DFT results

r2SCAN run on MnPdAu (Cm) finished: electrons per atom (filled shells, Mn 3d) = 5.4, band centre from the Fermi level (filled shells, Mn 3d) = -3.46 eV, electrons per atom (filled shells, Pd 4d) = 9.4, band centre from the Fermi level (filled shells, Pd 4d) = -2.91 eV, electrons per atom (filled shells, Au 5d) = 9.7, band centre from the Fermi level (filled shells, Au 5d) = -4.83 eV
r2SCAN run on CaLa2Pd4Ga3 (#115) finished: electrons per atom (filled shells, La 5d) = 2.0, band centre from the Fermi level (filled shells, La 5d) = -2.28 eV, electrons per atom (filled shells, La 4f) = 0.2, band centre from the Fermi level (filled shells, La 4f) = -1.91 eV, electrons per atom (filled shells, Pd 4d) = 9.3, band centre from the Fermi level (filled shells, Pd 4d) = -3.34 eV
r²SCAN+rVV10 run on K2UPuSe4 (#10) finished: electrons per atom (filled shells, K 3p) = 6.0, band centre from the Fermi level (filled shells, K 3p) = -14.97 eV, electrons per atom (filled shells, U 6d) = 2.0, electrons per atom (filled shells, U 5f) = 3.1, band centre from the Fermi level (filled shells, U 5f) = -0.67 eV, electrons per atom (filled shells, Pu 6d) = 1.9
r2SCAN run on ZrTiZnN (#63) finished: electrons per atom (filled shells, Zr 4d) = 3.2, band centre from the Fermi level (filled shells, Zr 4d) = -2.35 eV, electrons per atom (filled shells, Ti 3d) = 2.7, band centre from the Fermi level (filled shells, Ti 3d) = -2.74 eV, electrons per atom (filled shells, Zn 3d) = 9.9, band centre from the Fermi level (filled shells, Zn 3d) = -7.30 eV
r2SCAN run on Sr4Mg3Al (#123) finished: electrons per atom (filled shells, Al 3p) = 2.9, band centre from the Fermi level (filled shells, Al 3p) = -1.04 eV
r2SCAN run on Mn2CoGa (#44) finished: electrons per atom (filled shells, Mn 3d) = 5.7, band centre from the Fermi level (filled shells, Mn 3d) = -3.02 eV, electrons per atom (filled shells, Co 3d) = 7.8, band centre from the Fermi level (filled shells, Co 3d) = -2.43 eV, electrons per atom (filled shells, Ga 4s) = 1.3, band centre from the Fermi level (filled shells, Ga 4s) = -7.53 eV
r²SCAN+rVV10 run on C6H7NS (#7) finished: electrons per atom (filled shells, C 2p) = 2.8, band centre from the valence band top (filled shells, C 2p) = -5.19 eV, electrons per atom (filled shells, H 1s) = 0.6, band centre from the valence band top (filled shells, H 1s) = -6.98 eV, electrons per atom (filled shells, N 2p) = 3.8, band centre from the valence band top (filled shells, N 2p) = -8.32 eV
r2SCAN run on SrMg2Cu2Ge2 (#166) finished: electrons per atom (filled shells, Cu 3d) = 9.8, band centre from the Fermi level (filled shells, Cu 3d) = -3.36 eV, electrons per atom (filled shells, Ge 4s) = 1.6, band centre from the Fermi level (filled shells, Ge 4s) = -8.94 eV, electrons per atom (filled shells, Ge 4p) = 4.2, band centre from the Fermi level (filled shells, Ge 4p) = -2.84 eV
r2SCAN run on Ba2RhTeO6 (#166) finished: electrons per atom (filled shells, Te 5p) = 1.4, band centre from the valence band top (filled shells, Te 5p) = -7.43 eV, electrons per atom (filled shells, O 2p) = 5.0, band centre from the valence band top (filled shells, O 2p) = -4.50 eV
r2SCAN run on K2(HF)4(HF2)F (#14) finished: electrons per atom (filled shells, K 3p) = 6.0, band centre from the valence band top (filled shells, K 3p) = -8.57 eV, electrons per atom (filled shells, H 1s) = 0.3, band centre from the valence band top (filled shells, H 1s) = -4.82 eV, electrons per atom (filled shells, F 2p) = 5.7, band centre from the valence band top (filled shells, F 2p) = -1.30 eV
r2SCAN run on Zn3Ti2O7 (Cmc21) finished: electrons per atom (filled shells, Zn 3d) = 9.9, band centre from the valence band top (filled shells, Zn 3d) = -4.41 eV, electrons per atom (filled shells, Ti 3d) = 1.9, band centre from the valence band top (filled shells, Ti 3d) = -3.34 eV, electrons per atom (filled shells, O 2p) = 5.1, band centre from the valence band top (filled shells, O 2p) = -2.54 eV
r2SCAN run on B2 ruthenium aluminide (#221) finished: electrons per atom (filled shells, Ru 4d) = 7.6, band centre from the Fermi level (filled shells, Ru 4d) = -2.11 eV, electrons per atom (filled shells, Al 3p) = 2.0, band centre from the Fermi level (filled shells, Al 3p) = -3.67 eV
r²SCAN+rVV10 run on KNaPo (Pnma) finished: electrons per atom (filled shells, K 3p) = 6.0, band centre from the valence band top (filled shells, K 3p) = -13.92 eV, electrons per atom (filled shells, Po 6p) = 5.3, band centre from the valence band top (filled shells, Po 6p) = -0.82 eV
r2SCAN run on Nd3Os4Ge13 (#223) finished: electrons per atom (filled shells, Nd 5d) = 2.2, band centre from the Fermi level (filled shells, Nd 5d) = -3.10 eV, electrons per atom (filled shells, Os 5d) = 7.2, band centre from the Fermi level (filled shells, Os 5d) = -2.74 eV, electrons per atom (filled shells, Ge 4s) = 1.5, band centre from the Fermi level (filled shells, Ge 4s) = -8.50 eV
r2SCAN run on TiNb4Rh5 (#123) finished: electrons per atom (filled shells, Ti 3d) = 2.8, band centre from the Fermi level (filled shells, Ti 3d) = -2.93 eV, electrons per atom (filled shells, Nb 4d) = 4.1, band centre from the Fermi level (filled shells, Nb 4d) = -2.43 eV, electrons per atom (filled shells, Rh 4d) = 8.2, band centre from the Fermi level (filled shells, Rh 4d) = -3.13 eV
r2SCAN run on Y8IrAg2 (#12) finished: electrons per atom (filled shells, Y 4d) = 2.1, band centre from the Fermi level (filled shells, Y 4d) = -1.40 eV, electrons per atom (filled shells, Ir 5d) = 8.0, band centre from the Fermi level (filled shells, Ir 5d) = -2.80 eV, electrons per atom (filled shells, Ag 4d) = 9.7, band centre from the Fermi level (filled shells, Ag 4d) = -5.23 eV
r²SCAN+U run on LiAc2CoO6 (#139) finished: electrons per atom (filled shells, O 2p) = 4.8, band centre from the valence band top (filled shells, O 2p) = -1.96 eV
r2SCAN run on Nb5PdPt4 (#123) finished: electrons per atom (filled shells, Nb 4d) = 4.2, band centre from the Fermi level (filled shells, Nb 4d) = -2.50 eV, electrons per atom (filled shells, Pd 4d) = 9.1, band centre from the Fermi level (filled shells, Pd 4d) = -3.73 eV, electrons per atom (filled shells, Pt 5d) = 8.8, band centre from the Fermi level (filled shells, Pt 5d) = -4.23 eV
r²SCAN+rVV10 run on Ba3PdAs (#14) finished: electrons per atom (filled shells, As 4p) = 4.9, band centre from the Fermi level (filled shells, As 4p) = -1.89 eV
r2SCAN run on Ho2CrS4 (#29) finished: electrons per atom (filled shells, Ho 5d) = 1.8, electrons per atom (filled shells, Cr 3d) = 4.7, band centre from the valence band top (filled shells, Cr 3d) = -2.05 eV, electrons per atom (filled shells, S 3p) = 4.8, band centre from the valence band top (filled shells, S 3p) = -3.79 eV
r2SCAN run on Sc4IrPt2 (#166) finished: electrons per atom (filled shells, Sc 3d) = 1.8, band centre from the Fermi level (filled shells, Sc 3d) = -2.51 eV, electrons per atom (filled shells, Ir 5d) = 8.1, band centre from the Fermi level (filled shells, Ir 5d) = -2.85 eV, electrons per atom (filled shells, Pt 5d) = 8.9, band centre from the Fermi level (filled shells, Pt 5d) = -4.05 eV
r2SCAN run on Ba2Pd4CuGa3 (#115) finished: electrons per atom (filled shells, Ga 4s) = 1.4, band centre from the Fermi level (filled shells, Ga 4s) = -6.32 eV, electrons per atom (filled shells, Ga 4p) = 2.2, band centre from the Fermi level (filled shells, Ga 4p) = -2.63 eV
r2SCAN run on BaZn2GaSi (I4mm) finished: electrons per atom (filled shells, Ba 5p) = 6.0, band centre from the Fermi level (filled shells, Ba 5p) = -13.25 eV, electrons per atom (filled shells, Zn 3d) = 10, band centre from the Fermi level (filled shells, Zn 3d) = -7.38 eV, electrons per atom (filled shells, Ga 4s) = 1.5, band centre from the Fermi level (filled shells, Ga 4s) = -6.26 eV
r2SCAN run on Ni6Cu3Al (P21/m) finished: electrons per atom (filled shells, Ni 3d) = 8.9, band centre from the Fermi level (filled shells, Ni 3d) = -1.83 eV, electrons per atom (filled shells, Cu 3d) = 9.7, band centre from the Fermi level (filled shells, Cu 3d) = -2.93 eV, electrons per atom (filled shells, Al 3p) = 2.5, band centre from the Fermi level (filled shells, Al 3p) = -4.35 eV